Co1 Fe1 Mn1 Pd1 (P4mm) / MACE-MPA-0 (machine-learned potential) / unit cell volume (Z = 1): 52.78 Å³ / volume per atom: 13.19 Å³
C1 Sb1 Zr2 (P6_3/mmc) / SevenNet-l3i5 (machine-learned potential) / cell volume V: 146.1 Å³ / number of atoms in the cell: 8
CsNb3O6 (Cm) / r2SCAN+rVV10 / volume of the unit cell: 347.8 Å³ / number of formula units Z: 2
Nb1 O10 Ta2 V1 (P-4m2) / TPSS / unit-cell volume: 196.3 Å³ / number of formula units Z: 1 / volume per atom: 14.02 Å³
Er1 Ni2 Sn2 (P4/nmm) / DFT (r2SCAN) / cell volume V: 188.3 Å³ / number of formula units Z: 2
ordered In0.5Ga0.5Te (P-6m2) / PBE+D3(BJ) / volume of the unit cell (8 atoms): 259.2 Å³
Cs1 Nb1 S3 (Cmc2_1) / r2SCAN+rVV10 / volume of the conventional unit cell: 553.8 Å³ / number of atoms in the cell: 20
Ge1 Nb1 O4 (P2/c) / DFT (PBE) / cell volume V (12 atoms): 130.8 Å³
B1 Ba2 O6 Ta1 (P-1) / DFT (r2SCAN) / cell volume (Z = 2): 306.0 Å³
Ag1 Al1 Cd1 Te3 (Cm) / r2SCANh / unit cell volume (Z = 2): 385.6 Å³
Cl1 Cs1 F2 (I4/mcm) / r2SCAN+rVV10 / unit cell volume: 356.5 Å³ / number of formula units Z: 4
Al3InS4Se2 (Cm) / hybrid DFT (HSE06) / unit-cell volume: 526.3 Å³ / number of formula units Z: 2 / volume per atom: 26.32 Å³
F6 Se1 Zn1 (R-3) / r2SCAN+rVV10 / unit cell volume (hexagonal axes): 297.1 Å³ / number of atoms in the cell: 24
strontium metaniobate (SrNb2O6) (Pbam) / SevenNet-0 (machine-learned potential) / volume of the unit cell: 251.8 Å³ / number of atoms in the cell: 18 / volume per atom: 13.99 Å³
Al4 Mg1 O8 Zn1 (Cm) / DFT (PBE) / unit cell volume (28 atoms): 281.4 Å³ / volume per atom: 10.05 Å³
Co11 Fe1 (P-62m) / DFT (r2SCAN) / conventional cell volume: 128.9 Å³ / number of formula units Z: 1 / volume per atom: 10.74 Å³
Tl2S (P-3m1) / DFT (PBEsol) (remark: doubtful: it relaxed to a cell whose proportions differ from the given one's by over 8%) / cell volume V: 87.44 Å³ / number of formula units Z: 1
Mg2Pt2ZnIn (P-4m2) / DFT (r2SCAN) / unit-cell volume: 118.7 Å³ / number of atoms in the cell: 6 / volume per atom: 19.78 Å³
Li1 Na2 S2 Se2 V1 (P2) / vdW-DF2 / volume of the conventional unit cell: 292.5 Å³ / number of atoms in the cell: 8
Al2 Co1 Ni1 (P4/mmm) / MEAM (force field) (remark: doubtful: it relaxed to a cell whose proportions differ from the given one's by over 8%) / unit-cell volume (Z = 1): 47.36 Å³
Al1 Ni4 Zn1 Zr2 (P-3m1) / DFT (r2SCAN) / unit-cell volume (8 atoms): 114.9 Å³ / volume per atom: 14.37 Å³
Pt5 V1 (Cmmm) / HSEsol / unit cell volume (Z = 2): 175.3 Å³ / volume per atom: 14.61 Å³
hafnium diphosphide (HfP2) (Pnma) / DFT (r2SCAN) / unit cell volume: 196.8 Å³ / number of atoms in the cell: 12
TaW3C2N2 (Pmm2) / MACE-MPA-0 (machine-learned potential) / volume of the conventional unit cell (8 atoms): 82.93 Å³
ordered Si0.5Sn0.5 (F-43m) / DFT (PBEsol) / cell volume V (8 atoms): 215.5 Å³ / volume per atom: 26.93 Å³
C2 N1 Ti3 (Immm) / DFT (r2SCAN) / conventional cell volume (Z = 2): 118.7 Å³
Ca1 O6 Se1 Ti1 (P-31c) / DFT (PBEsol) / cell volume (18 atoms): 214.9 Å³
AgCuZn2 (I-4m2) / DFT (LDA) / unit cell volume: 106.8 Å³ / number of formula units Z: 2 / volume per atom: 13.35 Å³
B4 Co4 U1 (P4_2/nmc) / DFT (r2SCAN) / conventional cell volume: 176.0 Å³ / number of formula units Z: 2
Cd4Se3Te (R3m) / Stillinger-Weber (force field) / unit-cell volume (hexagonal axes): 700.1 Å³ / number of formula units Z: 3
VW2Si6 (Immm) / DFT (r2SCAN) / conventional cell volume: 236.7 Å³ / number of formula units Z: 2
Fe1 Gd1 Ge2 Mn1 (I-4m2) / DFT (r2SCAN) / unit cell volume (Z = 2): 174.6 Å³ / volume per atom: 17.46 Å³